According to r²SCAN, Ni6CuGa5 (Cmmm, No. 65) has an electrons per atom (filled shells, Ni 3d) of 8.9, a band centre from the Fermi level (filled shells, Ni 3d) of -2.10 eV, an electrons per atom (filled shells, Cu 3d) of 9.7, a band centre from the Fermi level (filled shells, Cu 3d) of -3.07 eV, an electrons per atom (filled shells, Ga 4s) of 1.1 and a band centre from the Fermi level (filled shells, Ga 4s) of -7.77 eV.

According to r²SCAN, ZnRh2Se4 (Fd-3m, No. 227) has an electrons per atom (filled shells, Zn 3d) of 10, a band centre from the valence band top (filled shells, Zn 3d) of -7.12 eV, an electrons per atom (filled shells, Rh 4d) of 7.9, a band centre from the valence band top (filled shells, Rh 4d) of -2.44 eV, an electrons per atom (filled shells, Se 4p) of 4.5 and a band centre from the valence band top (filled shells, Se 4p) of -3.34 eV.

At the r2SCAN+rVV10 level, C10H17N3PbS2 (P-1, No. 2) shows an electrons per atom (filled shells, N 2p) of 3.8, a band centre from the valence band top (filled shells, N 2p) of -6.18 eV, an electrons per atom (filled shells, H 1s) of 0.6, a band centre from the valence band top (filled shells, H 1s) of -6.95 eV, an electrons per atom (filled shells, Pb 6s) of 1.9 and a band centre from the valence band top (filled shells, Pb 6s) of -6.91 eV.

According to r²SCAN, Zr2Ni3Al5 (Cmc2_1, No. 36) has an electrons per atom (filled shells, Zr 4d) of 3.2, a band centre from the Fermi level (filled shells, Zr 4d) of -2.26 eV, an electrons per atom (filled shells, Ni 3d) of 8.9, a band centre from the Fermi level (filled shells, Ni 3d) of -2.28 eV, an electrons per atom (filled shells, Al 3p) of 2.3 and a band centre from the Fermi level (filled shells, Al 3p) of -3.29 eV.

At the r²SCAN level, ScCuGa2 (Pnma, No. 62) shows an electrons per atom (filled shells, Ga 4p) of 2.5 and a band centre from the Fermi level (filled shells, Ga 4p) of -3.66 eV.

At the r²SCAN level, ZrIrIn2 (Cmcm) shows an electrons per atom (filled shells, Zr 4d) of 2.9, a band centre from the Fermi level (filled shells, Zr 4d) of -2.48 eV, an electrons per atom (filled shells, Ir 5d) of 8.1, a band centre from the Fermi level (filled shells, Ir 5d) of -2.94 eV, an electrons per atom (filled shells, In 5s) of 1.1 and a band centre from the Fermi level (filled shells, In 5s) of -6.27 eV.

At the r²SCAN level, Sc2CuAl (P4/mmm, No. 123) shows an electrons per atom (filled shells, Sc 3d) of 1.9, a band centre from the Fermi level (filled shells, Sc 3d) of -1.85 eV, an electrons per atom (filled shells, Cu 3d) of 9.7, a band centre from the Fermi level (filled shells, Cu 3d) of -3.38 eV, an electrons per atom (filled shells, Al 3p) of 2.6 and a band centre from the Fermi level (filled shells, Al 3p) of -2.39 eV.

At the r²SCAN level, Hf2PdH2 (I4/mmm, No. 139) shows an electrons per atom (filled shells, Hf 5d) of 3.0, a band centre from the Fermi level (filled shells, Hf 5d) of -3.09 eV, an electrons per atom (filled shells, Pd 4d) of 9.1, a band centre from the Fermi level (filled shells, Pd 4d) of -4.08 eV, an electrons per atom (filled shells, H 1s) of 1.1 and a band centre from the Fermi level (filled shells, H 1s) of -6.85 eV.

At the r²SCAN level, UNi4Al (F-43m, No. 216) shows an electrons per atom (filled shells, U 6d) of 3.6, a band centre from the Fermi level (filled shells, U 6d) of -3.59 eV, an electrons per atom (filled shells, U 5f) of 2.9, a band centre from the Fermi level (filled shells, U 5f) of -1.20 eV, an electrons per atom (filled shells, Ni 3d) of 8.8 and a band centre from the Fermi level (filled shells, Ni 3d) of -2.31 eV.

At the r²SCAN level, Pd4Pt4In (I4/mmm, No. 139) shows an electrons per atom (filled shells, In 5p) of 2.0 and a band centre from the Fermi level (filled shells, In 5p) of -4.00 eV.

According to r2SCAN+rVV10, moctezumite (PbUTe2O8) has an electrons per atom (filled shells, U 5f) of 2.5, a band centre from the valence band top (filled shells, U 5f) of -2.00 eV, an electrons per atom (filled shells, Te 5s) of 1.4, a band centre from the valence band top (filled shells, Te 5s) of -7.83 eV, an electrons per atom (filled shells, Te 5p) of 1.9 and a band centre from the valence band top (filled shells, Te 5p) of -3.96 eV.

According to r²SCAN, ScHf2Ni3 (P4/mmm, No. 123) has an electrons per atom (filled shells, Sc 3d) of 1.9, a band centre from the Fermi level (filled shells, Sc 3d) of -2.06 eV, an electrons per atom (filled shells, Hf 5d) of 3.2, a band centre from the Fermi level (filled shells, Hf 5d) of -2.87 eV, an electrons per atom (filled shells, Ni 3d) of 8.8 and a band centre from the Fermi level (filled shells, Ni 3d) of -2.32 eV.

At the r²SCAN level, SrMg5Zn3 (Cmcm, No. 63) shows an electrons per atom (filled shells, Zn 3d) of 10 and a band centre from the Fermi level (filled shells, Zn 3d) of -7.42 eV.

At the r²SCAN level, BaMg9Rh2 (I41/amd) shows an electrons per atom (filled shells, Ba 5p) of 6.0, a band centre from the Fermi level (filled shells, Ba 5p) of -13.87 eV, an electrons per atom (filled shells, Rh 4d) of 9.0 and a band centre from the Fermi level (filled shells, Rh 4d) of -1.99 eV.

According to r²SCAN, Mg15In4Sn (P4/mmm, No. 123) has an electrons per atom (filled shells, Sn 5p) of 4.2 and a band centre from the Fermi level (filled shells, Sn 5p) of -2.75 eV.

According to r²SCAN, Pd7Zn (Fm-3m) has an electrons per atom (filled shells, Pd 4d) of 9.3, a band centre from the Fermi level (filled shells, Pd 4d) of -2.61 eV, an electrons per atom (filled shells, Zn 3d) of 10 and a band centre from the Fermi level (filled shells, Zn 3d) of -7.00 eV.

At the r²SCAN level, ScV6Ge6 (P6/mmm, No. 191) shows an electrons per atom (filled shells, Ge 4p) of 3.0 and a band centre from the Fermi level (filled shells, Ge 4p) of -3.14 eV.

According to r2SCAN+rVV10, CsYP2Se4S3 (C2, No. 5) has an electrons per atom (filled shells, S 3p) of 4.6 and a band centre from the valence band top (filled shells, S 3p) of -2.60 eV.

According to r²SCAN, Ta4W3 (R-3m) has an electrons per atom (filled shells, Ta 5d) of 4.0, a band centre from the Fermi level (filled shells, Ta 5d) of -2.01 eV, an electrons per atom (filled shells, W 5d) of 4.9 and a band centre from the Fermi level (filled shells, W 5d) of -2.20 eV.

According to r²SCAN, Sc8Ru2Sn (Imm2, No. 44) has an electrons per atom (filled shells, Sc 3d) of 1.8, a band centre from the Fermi level (filled shells, Sc 3d) of -1.54 eV, an electrons per atom (filled shells, Ru 4d) of 7.5, a band centre from the Fermi level (filled shells, Ru 4d) of -2.17 eV, an electrons per atom (filled shells, Sn 5s) of 1.4 and a band centre from the Fermi level (filled shells, Sn 5s) of -8.25 eV.

According to r²SCAN, Hf3Ir3GaGe2 (P-62m, No. 189) has an electrons per atom (filled shells, Ga 4p) of 2.5, a band centre from the Fermi level (filled shells, Ga 4p) of -4.06 eV, an electrons per atom (filled shells, Ge 4s) of 1.2, a band centre from the Fermi level (filled shells, Ge 4s) of -10.27 eV, an electrons per atom (filled shells, Ge 4p) of 3.0 and a band centre from the Fermi level (filled shells, Ge 4p) of -4.29 eV.

According to r²SCAN, Ni8Zn36Ga5 (P-43m, No. 215) has an electrons per atom (filled shells, Ni 3d) of 9.1, a band centre from the Fermi level (filled shells, Ni 3d) of -2.27 eV, an electrons per atom (filled shells, Zn 3d) of 10, a band centre from the Fermi level (filled shells, Zn 3d) of -7.97 eV, an electrons per atom (filled shells, Ga 4s) of 1.4 and a band centre from the Fermi level (filled shells, Ga 4s) of -7.24 eV.

At the r²SCAN level, NaCeAgS3 (P2_1/m, No. 11) shows an electrons per atom (filled shells, Ag 4d) of 9.8, a band centre from the valence band top (filled shells, Ag 4d) of -3.17 eV, an electrons per atom (filled shells, Ce 5d) of 2.1, an electrons per atom (filled shells, Ce 4f) of 1.0, a band centre from the valence band top (filled shells, Ce 4f) of -0.99 eV and an electrons per atom (filled shells, S 3p) of 4.7.

According to r²SCAN, Tb(SeO3)Cl (Pnma, No. 62) has an electrons per atom (filled shells, Tb 5d) of 1.2, a band centre from the valence band top (filled shells, Tb 5d) of -2.65 eV, an electrons per atom (filled shells, Se 4p) of 2.1, a band centre from the valence band top (filled shells, Se 4p) of -4.53 eV, an electrons per atom (filled shells, Cl 3p) of 5.5 and a band centre from the valence band top (filled shells, Cl 3p) of -1.13 eV.